Within r2SCAN+rVV10, CrAmO6 (space group C2) is found to have a convex hull distance ΔE_hull of 93 meV per atom, an E_coh of 4.89 eV/atom, a theoretical density of 5.97 g/cm^3 and a formation energy with SOC of -2.027 eV/atom.

Sr3Ni6Sb4P2 (space group Immm) was studied in DFT (r2SCAN), where its avg. Bader charge (Sr) equals 1.38 e, its avg. Bader charge (Ni) equals -0.18 e, its avg. Bader charge (Sb) equals -0.46 e and its avg. Bader charge (P) equals -0.62 e.

Within HISS, NiAs-type SnCu (ε_biax = +1% in the (0001) plane) is found to have a frequency of the lowest Γ-point optical mode (negative values denote imaginary frequencies) of 93.38 cm⁻¹.

Ag2GaSe2S (space group Cc) was studied in DFT (r2SCAN), where its first-neighbor distance r(Ga–S) equals 2.26 Å, its first-neighbor distance r(Ga–Se) equals 2.41 Å and its first-neighbor distance r(Ag–S) equals 2.47 Å.

Within r2SCAN+rVV10, amorphous germanium-tellurium-selenium (5 at.% Ge, 52 at.% Te and 43 at.% Se) (remark: a learned potential made the glass) is found to have a mass per unit volume of 5.14 g/cm^3.

La3O (space group R-3c) was studied in MACE-MPA-0 (machine-learned potential), where its C44 equals 16.26 GPa, its Poisson's ratio from the Hill-averaged bulk and shear moduli equals 0.323, its speed of sound (longitudinal, polycrystalline) equals 3.267 km s⁻¹, its aggregate shear-wave velocity V_S equals 1.669 km s⁻¹ and its θ_D from elastic constants equals 186.5 K.

MnIr3 (space group I4/mmm) (magnetic configuration: parallel) was studied in DFT-PBEsol, where its DOS within ~0.4 eV of E_F equals 0.982 states/eV per atom, its spin polarization P close to the Fermi level equals 17.70 % and its max. atomic spin moment m_s equals 2.269 μB.

Within hybrid DFT (HSE06), NdBi2O4Cl (space group P4/mmm) (remark: 4f levels left out) is found to have a computed band gap of 2.25 eV.

Rb7O2Cl3 (space group I4/mmm) was studied in hybrid DFT (HSE06), where its computed lowest direct bandgap equals 1.71 eV and its computed E_g^SOC equals 1.71 eV.

Within r2SCAN+U, rhombohedral La2CoMnO6 (T = 600 K) is found to have a lattice thermal conductivity κ_L of 1.5 W m⁻¹ K⁻¹, a lattice thermal conductivity κ_l in the absence of isotopic disorder of 1.5 W m⁻¹ K⁻¹, a polycrystalline lattice thermal conductivity (100 nm grain size) of 1.4 W m⁻¹ K⁻¹, a lattice component of thermal diffusivity of 0.44 mm²/s, a heat capacity at constant volume (C_v) of 3.31 MJ/(m³ K) and an anharmonic phonon linewidth as a percentage of phonon frequency (weighted by heat capacity) of 7.7.

YMgGaSn (space group Pmmm) was studied in DFT (r2SCAN), where its bulk modulus K equals 61 GPa.

MgPb3S2SeTe (space group I4mm) was studied in DFT (r2SCAN), where its absorption edge at α = 10 μm⁻¹ equals 1.781 eV, its reflectivity at 589 nm equals 42.84 %, its real refractive index (589 nm) equals 4.519, its imaginary refractive index (589 nm) equals 1.078, its real refractive index (193 nm) equals 1.321 and its imaginary refractive index (193 nm) equals 1.899.

Within DFT (r2SCAN), Ti4CoSi (space group P4/mcc) is found to have a Co–Co nearest-neighbor distance of 2.49 Å, a Si–Si nearest-neighbor distance of 2.49 Å and a first-neighbor distance r(Ti–Co) of 2.52 Å.

YCoBN (space group P4/nmm) was studied in DFT (r2SCAN), where its first-neighbor distance r(B–N) equals 1.52 Å, its first-neighbor distance r(Co–B) equals 2.05 Å and its first-neighbor distance r(Y–N) equals 2.36 Å.

Cs2RhBr4F2 (space group I4/mmm) was studied in r2SCAN+rVV10, where its electron effective mass m* equals 7.40 mₑ.

Ti3O (space group Cmcm) was studied in MACE-MPA-0 (machine-learned potential), where its frequency of the lowest Γ-point optical mode (negative values denote imaginary frequencies) equals 90.76 cm⁻¹.

ordered MoTe0.5SeS0.5 (space group P3m1) was studied in HSE06 + SOC, where its 300 K intrinsic carrier concentration equals 1.5e+20 per cm³, its 600 K intrinsic carrier concentration equals 1.8e+20 per cm³ and its 900 K intrinsic carrier concentration equals 2.2e+20 per cm³.

Within r2SCAN+SOC, Zr2Ta4C5Si (space group Pm) is found to have a DOS within ~0.4 eV of E_F of 0.291 states/eV per atom.

Within DFT (r2SCAN), LiCuThS3 (space group Cmcm) is found to have an electron effective mass m* of 1.40 mₑ.

Within DFT (r2SCAN), LaSc2S4 (space group Cmcm) is found to have a theoretical density of 3.98 g/cm^3, a ΔE vs. competing phases of 3 meV per atom, an E_coh of 5.73 eV/atom and a Fermi-level density of states of 0.33 per eV per atom.

Within BEEF-vdW, Cr4CoGaS8 (space group F-43m) (remark: doubtful: it includes the strain energy of another functional's geometry) is found to have a formation energy per atom of -0.67 eV/atom.

Within r2SCAN + SOC, electrons in CdC5ONH5Cl2 (space group C2/c) is found to have a highest power factor normalised by the relaxation time at 300 K of 8.2 ×10¹⁰ W/(m K² s), a highest power factor normalised by the relaxation time at 600 K of 11 ×10¹⁰ W/(m K² s) and a highest power factor normalised by the relaxation time at 900 K of 10 ×10¹⁰ W/(m K² s).

Within DFT-PBEsol, the (010) surface of Zr8CN2 (space group C2/m) (3.8 Å film) is found to have a computed band gap of 0.00 eV.

Within hybrid DFT (HSE06), CoAsP (space group P2_1) is found to have a computed lowest direct bandgap of 0.50 eV and a computed E_g^SOC of 0.48 eV.